Compound & Space group & Functional & Result \\
\hline
Sn$_3$Ge & C2/c & MACE-MPA-0 (machine-learned potential) & cell volume (16 atoms) 417.9 Å³; volume per atom 26.12 Å³ \\
WGe & Pmma & SevenNet-l3i5 (machine-learned potential) & cell volume 61.23 Å³; number of formula units Z 2 \\
HoB & Cmcm & r²SCAN+rVV10 & cell volume (8 atoms) 141.5 Å³; volume per atom 17.69 Å³ \\
NaLa$_{12}$Sn$_2$VO$_{24}$ & R3 & r²SCAN & cell volume (hexagonal axes) 2008 Å³; number of formula units Z 3 \\
KIrS2 & P-3m1 & HSE & cell volume (4 atoms) 81.16 Å³ \\
Ag2IBr & Imma & PBE+D3 & cell volume 843.1 Å³; number of atoms in the cell 32; volume per atom 26.35 Å³ \\
Zr$_3$C$_2$Sb & P6$_3$/mmc & r²SCAN & cell volume 195.8 Å³; number of atoms in the cell 12 \\
Sc$_3$RuLiAg & I4/mmm & r²SCAN+rVV10 & cell volume 445.7 Å³; number of formula units Z 4; volume per atom 18.57 Å³ \\
TiWSe$_2$Te$_2$ & P3m1 & r²SCAN+rVV10 & cell volume 144.0 Å³; number of formula units Z 1; volume per atom 24.00 Å³ \\
CoCu$_3$ & C2/m & r²SCAN & cell volume (8 atoms) 91.43 Å³ \\
VBAsO & P4/nmm & r²SCAN & cell volume (Z = 2) 110.7 Å³ \\
Ta2WMo2 & I4mm & GGA-PBEsol & cell volume (Z = 2) 161.8 Å³; volume per atom 16.18 Å³ \\
Mn2Ru3Zn & P-3m1 & PET-OMat-S (machine-learned potential) & cell volume 160.1 Å³; number of formula units Z 2 \\
AlNbMoO$_7$ & P$\bar{1}$ & r²SCAN+rVV10 & cell volume (Z = 2) 220.6 Å³ \\
Rb$_3$AgSe$_2$ & R$\bar{3}$c & r²SCAN+rVV10 & cell volume (hexagonal axes, Z = 6) 1389 Å³; volume per atom 38.59 Å³ \\
Rh$_3$Pd & P4/mmm & PET-OMat-S (machine-learned potential) & cell volume 57.40 Å³; number of atoms in the cell 4; volume per atom 14.35 Å³ \\
LaC$_8$ & P6/mmm & PET-MAD-S 1.6 (machine-learned potential) & cell volume 101.5 Å³; number of formula units Z 1 \\
In3GaPAs3 & Pm & DFT-LDA & cell volume (8 atoms) 204.3 Å³; volume per atom 25.54 Å³ \\
Ca$_2$MgBe$_6$Al$_3$P$_9$ & P6$_3$ & r²SCAN & cell volume 711.5 Å³; number of atoms in the cell 42 \\
Sc$_2$SiTe & R3m & PET-MAD-S 1.6 (machine-learned potential) & cell volume (hexagonal axes, 12 atoms) 277.7 Å³ \\
ScSbSe$_3$ & R3m & vdW-DF3-opt2 & cell volume (hexagonal axes, Z = 3) 378.4 Å³ \\
SnSiO$_4$ & P2$_1$ & GGA-PBE & cell volume 199.3 Å³; number of atoms in the cell 12; volume per atom 16.61 Å³ \\
silicon ditelluride & Ibam & DFT-LDA & cell volume (12 atoms) 377.4 Å³; volume per atom 31.45 Å³ \\
RbZnAuTe$_2$ & Pbcm & HSE & cell volume 694.2 Å³; number of atoms in the cell 20; volume per atom 34.71 Å³ \\
HfNbTi$_2$C$_4$ & Cm & r²SCAN+D3(BJ)-ATM & cell volume (Z = 2) 175.3 Å³ \\
copper(II) chloride & C2/c & r²SCAN+rVV10 & cell volume (36 atoms) 739.4 Å³ \\
Cd10SeSTe8 & Pm, #6 & Stillinger-Weber (force field) & cell volume (20 atoms) 646.5 Å³ \\
forsterite (magnesium orthosilicate) & - & r²SCANh & cell volume (28 atoms) 287.0 Å³ \\
MgZr$_2$Zn$_2$ & Cmmm & r²SCAN & cell volume 191.3 Å³; number of atoms in the cell 10; volume per atom 19.13 Å³ \\
Hf2SSe2Te & P3m1 & r²SCAN+D3(BJ) & cell volume 154.8 Å³; number of formula units Z 1 \\
magnesium telluride & R3m & PET-MAD-S 1.6+D3(BJ) (machine-learned potential) & cell volume (hexagonal axes, Z = 9) 596.4 Å³; volume per atom 33.13 Å³ \\
scandium aluminate & R3c & r²SCAN & cell volume (hexagonal axes, Z = 6) 292.7 Å³ \\